1. PaTe2At2 in No. 12: r2SCAN+rVV10 unit-cell volume (Z = 4) 803.0 Å³, volume per atom 40.15 Å³
2. Ag4SiO5 in No. 82: r²SCAN volume of the unit cell (20 atoms) 279.0 Å³
3. Zr3N4 in No. 227: revPBE unit cell volume 773.2 Å³, number of formula units Z 8, volume per atom 13.81 Å³
4. LaAl3Te6 in P-62m: r2SCAN+rVV10 cell volume 380.9 Å³, number of atoms in the cell 10, volume per atom 38.09 Å³
5. CaCu2ZnO4 in No. 47: rev-vdW-DF2 unit cell volume 99.41 Å³, number of atoms in the cell 8
6. L12 LaPb3 in No. 221: r²SCAN unit-cell volume (4 atoms) 121.1 Å³
7. half-Heusler HfCoBi: r²SCAN cell volume V (12 atoms) 232.7 Å³
8. RbZn4As3 in P63/mmc: r2SCAN+rVV10 unit cell volume (Z = 2) 357.9 Å³
9. Y3Cu4Ge2Si2 in No. 71: r²SCAN unit cell volume (22 atoms) 375.3 Å³, volume per atom 17.06 Å³
10. Li2SeCl6 in No. 162: r2SCAN+rVV10 volume of the conventional unit cell 185.4 Å³, number of formula units Z 1, volume per atom 20.60 Å³
11. CsSrI3 in No. 221: TPSS unit cell volume (Z = 1) 274.0 Å³
12. Ta3SBr7 in No. 8: SevenNet-l3i5+D3(BJ) (machine-learned potential) volume of the unit cell 544.0 Å³, number of atoms in the cell 22, volume per atom 24.73 Å³
13. ScPtAgAl in No. 216: r2SCAN+D3(BJ)-ATM unit-cell volume 264.2 Å³, number of atoms in the cell 16
14. Ca2NH in No. 164: HSE volume of the unit cell (Z = 1) 65.31 Å³
15. Hf5Sn2N4 in No. 164: r²SCAN unit cell volume 168.6 Å³, number of atoms in the cell 11
16. Ag2CdGeO4 in I-4: r²SCAN unit cell volume 223.4 Å³, number of atoms in the cell 16
17. ZrCoSi3 in No. 65: HSE unit cell volume 293.1 Å³, number of atoms in the cell 20
18. MgSnF6 in No. 148: r2SCAN+rVV10 cell volume (hexagonal axes, 24 atoms) 304.3 Å³
19. Ge3S2Se in No. 71: MS1 unit cell volume 246.0 Å³, number of formula units Z 2
20. ordered MoS0.5Se1.5 in No. 156: rev-vdW-DF2 unit cell volume 118.7 Å³, number of atoms in the cell 6
21. YNi4Cd in No. 216: r²SCAN unit cell volume 338.6 Å³, number of atoms in the cell 24, volume per atom 14.11 Å³
22. Cd3Si2Se6 in No. 163: r2SCAN+rVV10 cell volume V (22 atoms) 532.4 Å³, volume per atom 24.20 Å³
23. Li3LaSb2 in P-3m1: PET-OMat-S (machine-learned potential) volume of the conventional unit cell 139.2 Å³, number of formula units Z 1
24. MgCu2SiS4 in I-42m: r²SCAN unit-cell volume (Z = 2) 299.3 Å³